Computed values

formula	space group	theory	remark	result
La2Ag3ZnGa4	P-4m2	DFT (r2SCAN)	-	second-order elastic constant C11 135 GPa; second-order elastic constant C12 37.7 GPa; second-order elastic constant C13 70.1 GPa; second-order elastic constant C33 111 GPa; second-order elastic constant C44 41.1 GPa; second-order elastic constant C66 27.9 GPa
orthorhombic barium magnesium sulfide Ba2MgS3	No. 62	r²SCAN+rVV10	-	second-order elastic constant C11 73.2 GPa; second-order elastic constant C12 35.7 GPa; second-order elastic constant C13 30.2 GPa; second-order elastic constant C22 87.8 GPa; second-order elastic constant C23 29.0 GPa; second-order elastic constant C33 79.6 GPa
rhombohedral strontium platinum oxide Sr3PtO6	No. 148	DFT (r2SCAN)	-	second-order elastic constant C15 6.2 GPa
Sc3HfZr2	Pmmn	DFT (r2SCAN)	-	second-order elastic constant C11 93.8 GPa; second-order elastic constant C12 62.1 GPa; second-order elastic constant C13 59.0 GPa; second-order elastic constant C22 130 GPa; second-order elastic constant C23 22.9 GPa; second-order elastic constant C33 116 GPa
monoclinic KBiNO3Cl3	No. 14	DFT (r2SCAN)	-	second-order elastic constant C11 31.5 GPa; second-order elastic constant C12 14.0 GPa; second-order elastic constant C13 11.1 GPa; second-order elastic constant C22 25.5 GPa; second-order elastic constant C23 15.7 GPa; second-order elastic constant C33 40.6 GPa
monoclinic CaMgAsO4F	No. 15	DFT (r2SCAN)	elastically unstable	second-order elastic constant C11 171 GPa; second-order elastic constant C12 57.0 GPa; second-order elastic constant C13 44.8 GPa; second-order elastic constant C22 221 GPa; second-order elastic constant C23 59.6 GPa; second-order elastic constant C33 144 GPa
tetragonal bismuth tin telluride BiSn4Te5	No. 87	r²SCAN+rVV10	elastically unstable	second-order elastic constant C16 19.8 GPa
monoclinic C11H9F2NO3	No. 4	r²SCAN+rVV10	-	second-order elastic constant C11 22.4 GPa; second-order elastic constant C12 10.8 GPa; second-order elastic constant C13 13.4 GPa; second-order elastic constant C22 17.6 GPa; second-order elastic constant C23 11.8 GPa; second-order elastic constant C33 19.2 GPa